DFT results

HfSb (Cmcm, No. 63) by r²SCAN => volume of the conventional unit cell (Z = 12) 550.6 Å³
YCuTe2 (R-3m, No. 166) by r²SCAN => volume of the conventional unit cell (hexagonal axes, 12 atoms) 320.8 Å³, volume per atom 26.73 Å³
MgGeSi2As4 (I-4, No. 82) by GGA-PBE => volume of the conventional unit cell (16 atoms) 388.9 Å³
In3Al5Sb8 (Cm, No. 8) by GGA-PBEsol => volume of the conventional unit cell 993.7 Å³, number of formula units Z 2